DFT results

We ran r2SCAN on Mo2AsP3 [Cm] and found that its ΔE_f is -0.5 eV/atom.
When MgCdSe₂O₆ [R3] (treated as non-magnetic) is calculated with r2SCAN+U, the crystal density is 5.07 g/cm^3.
When the (111) surface of VPd3 [Pm-3m] (6.6 Å film) is calculated with PET-OMat-S (machine-learned potential), the surface energy σ is 1.5 J/m2.
When ScZr3Fe2Ru2Sn4 [Pm] is calculated with r2SCAN, the maximum atomic magnetic moment μ_max is 2.62 Bohr magnetons, the volume magnetization μ_0M is 0.00 T, the abs(P(E_F)) is 0.00 % and the energy of the lowest non-ferromagnetic order relative to the ferromagnetic state is -59.9 meV per magnetic atom.